- BaCo2P2 (I4/mmm): r²SCAN magnetic moment per formula unit 1.06 μB
- MnPdAs (#11): r²SCAN magnetic moment per formula unit 0.00 μB
- Li3FeO4 (#121): r2SCAN+U magnetic moment per formula unit 3.00 μB
- YBiFe6(BO3)8 (#3): r2SCAN+U magnetic moment per formula unit 0.00 μB
- Na2Li(SH)3 (#8): r2SCAN+rVV10 magnetic moment per formula unit 0.00 μB
- BiTaO4 (#15): vdW-DF-cx magnetic moment per formula unit 0.00 μB
- Ni2Cr2O7 (#12): PBE+U magnetic moment per formula unit 6.00 μB
- V4SiC2 (#63): r²SCAN magnetic moment per formula unit 0.00 μB
- PtRh2O4 (#69): r²SCAN magnetic moment per formula unit 0.00 μB
- Sr4Au2BiAs (#123): r2SCAN+rVV10 magnetic moment per formula unit 0.00 μB
- AuTaO4 (Pbcm): r²SCAN magnetic moment per formula unit 0.00 μB
- Y4Co3TiO14 (R-3m): r2SCAN+U (remark: the magnetic order is undecided) magnetic moment per formula unit 1.00 μB
- BaPa2O6 (P-62m): r²SCAN magnetic moment per formula unit 0.00 μB
- Ba3CaCo2O8 (#164): MS-B86bl (remark: not the ground state) magnetic moment per formula unit 10.00 μB
- SrLaON (P21/c): PBE magnetic moment per formula unit 0.00 μB
- Si(OH)2F2 (#14): r2SCAN+rVV10 magnetic moment per formula unit 0.00 μB
- RhPdP (#129): r²SCAN magnetic moment per formula unit 0.00 μB
- Y3Ni8Pt (#160): r²SCAN magnetic moment per formula unit 1.60 μB
- 2H-CuAlO2: r2SCAN+rVV10 magnetic moment per formula unit 0.00 μB
- half-Heusler HfNiSn: r2SCAN+rVV10 magnetic moment per formula unit 0.00 μB
- VFe3 (#221): AM05+SOC (remark: doubtful; another spin order may be lower) magnetic moment per formula unit 4.34 μB
- Ba2PtTiO6 (#225): r²SCAN magnetic moment per formula unit 0.00 μB
- CrSCl (#31): r2SCAN+rVV10 magnetic moment per formula unit 3.0 μB
- Ag3CuCl4 (P-43m): r²SCAN magnetic moment per formula unit 0.00 μB